* BaSrCuGa in R3m: r2SCAN+rVV10 Cu–Ga nearest-neighbor distance 2.54 angstrom, Sr–Cu nearest-neighbor distance 3.23 angstrom, Ba–Ga nearest-neighbor distance 3.36 angstrom
* K2CaNpTe4 in P2/m: r2SCAN+rVV10 Np–Te nearest-neighbor distance 3.03 angstrom, Ca–Te nearest-neighbor distance 3.17 angstrom, K–Te nearest-neighbor distance 3.44 angstrom
* C$_{12}$H$_{11}$BrO$_{4}$S in P$\bar{1}$: r2SCAN+rVV10 C–H nearest-neighbor distance 1.08 angstrom, C–O nearest-neighbor distance 1.21 angstrom, shortest C–C bond length 1.36 angstrom, O–S nearest-neighbor distance 1.50 angstrom, C–Br nearest-neighbor distance 1.91 angstrom
* BaSr3Zn3 in R-3m: r2SCAN meta-GGA shortest Zn–Zn bond length 2.50 angstrom, Sr–Zn nearest-neighbor distance 3.31 angstrom, Ba–Zn nearest-neighbor distance 3.53 angstrom
* KCaCd$_{2}$F$_{8}$ in Pmmm: r2SCAN meta-GGA shortest F–F bond length 1.91 angstrom, Cd–F nearest-neighbor distance 2.30 angstrom, Ca–F nearest-neighbor distance 2.32 angstrom, K–F nearest-neighbor distance 2.60 angstrom
* Nb$_{2}$MoPd in P4/mmm: r2SCAN meta-GGA Nb–Mo nearest-neighbor distance 2.74 angstrom, Nb–Pd nearest-neighbor distance 2.83 angstrom
* IrCu$_{4}$Zn$_{3}$ in Immm: r2SCAN meta-GGA Cu–Zn nearest-neighbor distance 2.49 angstrom, shortest Cu–Cu bond length 2.57 angstrom, Ir–Zn nearest-neighbor distance 2.58 angstrom
* Yb$_{7}$Ni$_{4}$Sn$_{13}$ in P4/m: r2SCAN meta-GGA Ni–Sn nearest-neighbor distance 2.48 angstrom, shortest Sn–Sn bond length 2.86 angstrom, Yb–Sn nearest-neighbor distance 3.14 angstrom
* La$_{4}$Ge$_{2}$As in I$\bar{4}$2d: r2SCAN meta-GGA La–As nearest-neighbor distance 3.06 angstrom, La–Ge nearest-neighbor distance 3.06 angstrom
* Na2NpSnO6 in P21/c: r2SCAN meta-GGA Np–O nearest-neighbor distance 2.06 angstrom, Sn–O nearest-neighbor distance 2.06 angstrom, Na–O nearest-neighbor distance 2.37 angstrom
* La3Ag2In9 in Immm: r2SCAN meta-GGA shortest In–In bond length 2.85 angstrom, Ag–In nearest-neighbor distance 2.86 angstrom, La–Ag nearest-neighbor distance 3.42 angstrom, La–In nearest-neighbor distance 3.43 angstrom
* Ba$_{2}$Sr$_{8}$Ir in C2/m: r2SCAN meta-GGA Sr–Ir nearest-neighbor distance 2.94 angstrom, Ba–Ir nearest-neighbor distance 2.95 angstrom, shortest Sr–Sr bond length 4.16 angstrom
* CuCoTe$_{6}$ in R$\bar{3}$: r2SCAN meta-GGA Co–Te nearest-neighbor distance 2.54 angstrom, Cu–Te nearest-neighbor distance 2.72 angstrom
* SrPd$_{4}$Si$_{4}$ in I4/m: r2SCAN meta-GGA Pd–Si nearest-neighbor distance 2.43 angstrom, Sr–Pd nearest-neighbor distance 3.20 angstrom
* BaEuGa$_{4}$O$_{8}$ in Imm2: r2SCAN meta-GGA Ga–O nearest-neighbor distance 1.85 angstrom, Eu–O nearest-neighbor distance 2.49 angstrom, Ba–O nearest-neighbor distance 2.77 angstrom
* pyrochlore Pr$_{2}$Sn$_{2}$O$_{7}$: r2SCAN meta-GGA Sn–O nearest-neighbor distance 2.08 angstrom, Pr–O nearest-neighbor distance 2.31 angstrom
* Cs$_{3}$MoBr$_{6}$ in P2$_{1}$/c: r2SCAN+U+rVV10 Mo–Br nearest-neighbor distance 2.62 angstrom, Cs–Br nearest-neighbor distance 3.41 angstrom
* Pd$_{5}$Au$_{2}$Bi in I4/mmm: r2SCAN meta-GGA Pd–Au nearest-neighbor distance 2.81 angstrom, Pd–Bi nearest-neighbor distance 2.85 angstrom, shortest Pd–Pd bond length 2.85 angstrom
* ordered Zr$_{0.5}$Ti$_{0.5}$Si in Pmc2$_{1}$: r2SCAN meta-GGA shortest Si–Si bond length 2.42 angstrom, Zr–Si nearest-neighbor distance 2.65 angstrom, Ti–Si nearest-neighbor distance 2.66 angstrom
* Ce$_{3}$Pb$_{3}$Sn$_{4}$ in Cmmm: r2SCAN meta-GGA shortest Sn–Sn bond length 3.02 angstrom, Ce–Pb nearest-neighbor distance 3.30 angstrom, Pb–Sn nearest-neighbor distance 3.30 angstrom, Ce–Sn nearest-neighbor distance 3.33 angstrom
* CaPd$_{2}$Zn$_{10}$ in Fmmm: r2SCAN meta-GGA shortest Zn–Zn bond length 2.57 angstrom, Pd–Zn nearest-neighbor distance 2.58 angstrom, Ca–Zn nearest-neighbor distance 3.07 angstrom
* Ca$_{3}$Ga$_{2}$Ge$_{2}$ in C2/m: r2SCAN meta-GGA Ga–Ge nearest-neighbor distance 2.49 angstrom, Ca–Ge nearest-neighbor distance 3.04 angstrom, Ca–Ga nearest-neighbor distance 3.06 angstrom
* Na2Pa2PuSe6 in C2/m: r2SCAN+rVV10 Pa–Se nearest-neighbor distance 2.88 angstrom, Pu–Se nearest-neighbor distance 2.96 angstrom, Na–Se nearest-neighbor distance 3.00 angstrom
* MgNb$_{2}$Rh$_{3}$ in P4/mmm: r2SCAN meta-GGA Nb–Rh nearest-neighbor distance 2.70 angstrom, Mg–Rh nearest-neighbor distance 2.72 angstrom